r2SCAN with HSE06's shift run on non-crystalline As44In18S38 (remark: a learned potential made the glass; this method failed a lab check: Tauc gap, between like materials) finished: computed optical band gap Eg from the Tauc plot = 1.307 eV
r2SCAN+rVV10 run on TlNaS3 [Cm] finished: formation energy relative to the convex hull = 53 meV atom⁻¹, cohesive energy = 3.05 eV per atom, density = 4.26 g/cm^3, formation energy E_f calculated with spin–orbit coupling (SOC) = -0.483 eV per atom